DFT results

Within r2SCAN meta-GGA, F$_5$Tl$_2$ in C2/c, #15 is found to have a density of electronic states at ε$_F$ of 0.17 per eV per atom. NiAs in P-6m2 was studied in r2SCAN meta-GGA, where its density of electronic states at ε$_F$ equals 0.56 per eV per atom. Within r2SCAN meta-GGA, CuPt$_3$Si$_4$Y$_2$ in P$\bar{4}$m2, #115 is found to have a density of electronic states at ε$_F$ of 0.34 per eV per atom. Ag$_4$Au$_4$In in I4/mmm, #139 was studied in r2SCAN meta-GGA, where its density of electronic states at ε$_F$ equals 0.28 per eV per atom. As$_2$KRh$_2$ in I4/mmm, #139 was studied in r2SCAN meta-GGA, where its density of electronic states at ε$_F$ equals 0.29 per eV per atom. MoTa$_3$V$_2$ in Cmmm, #65 was studied in r2SCAN meta-GGA, where its density of electronic states at ε$_F$ equals 0.84 per eV per atom. Within r2SCAN meta-GGA, Au$_6$InPd in Amm2, #38 is found to have a density of electronic states at ε$_F$ of 0.33 per eV per atom. Within r2SCAN meta-GGA, As$_2$FeHf$_6$ in P$\bar{6}$2m, #189 is found to have a density of electronic states at ε$_F$ of 0.57 per eV per atom. In$_3$Lu$_5$O in I4/mcm, #140 was studied in r2SCAN meta-GGA, where its density of electronic states at ε$_F$ equals 0.24 per eV per atom. Within r2SCAN meta-GGA, Sr2Pd4Ge3Sb in P-4m2 is found to have a density of electronic states at ε$_F$ of 0.45 per eV per atom. Within r2SCAN+rVV10, Zr2CBi2 in R-3m is found to have a density of electronic states at ε$_F$ of 0.32 per eV per atom. O$_6$ReTc in Fm$\bar{3}$m, #225 was studied in r2SCAN meta-GGA, where its density of electronic states at ε$_F$ equals 0.24 per eV per atom. Within r2SCAN meta-GGA, MnPtRh$_2$ in I$\bar{4}$m2, #119 is found to have a density of electronic states at ε$_F$ of 0.78 per eV per atom. Ca$_3$Cu$_4$Mg$_7$ in C2/m, #12 was studied in r2SCAN meta-GGA, where its density of electronic states at ε$_F$ equals 0.48 per eV per atom. Within r2SCAN meta-GGA, CoCrRu$_2$ in P4/mmm, #123 is found to have a density of electronic states at ε$_F$ of 0.90 per eV per atom. Within r2SCAN meta-GGA, Ir$_2$Ti$_3$W in Cmmm, #65 is found to have a density of electronic states at ε$_F$ of 0.34 per eV per atom. ordered W$_{0.5}$Mo$_{0.5}$ in Fd$\bar{3}$m, #227 was studied in r2SCAN meta-GGA, where its density of electronic states at ε$_F$ equals 0.51 per eV per atom. V6WMo in Amm2 was studied in r2SCAN meta-GGA, where its density of electronic states at ε$_F$ equals 1.10 per eV per atom. BaMgAgZn2 in Imm2 was studied in r2SCAN meta-GGA, where its density of electronic states at ε$_F$ equals 0.58 per eV per atom. Sr3Zn3In2 in Cmcm was studied in r2SCAN meta-GGA, where its density of electronic states at ε$_F$ equals 0.55 per eV per atom. Within r2SCAN meta-GGA, GdGeNiSi in Cmcm, #63 is found to have a density of electronic states at ε$_F$ of 0.33 per eV per atom. CoHfRhSn in F$\bar{4}$3m, #216 was studied in r2SCAN meta-GGA, where its density of electronic states at ε$_F$ equals 0.15 per eV per atom. Ca2FePtO6 in P21/c was studied in r2SCAN+U, where its density of electronic states at ε$_F$ equals 0.50 per eV per atom. Within r2SCAN meta-GGA, Ru$_2$Sb$_2$Y in I4/mmm, #139 is found to have a density of electronic states at ε$_F$ of 0.44 per eV per atom.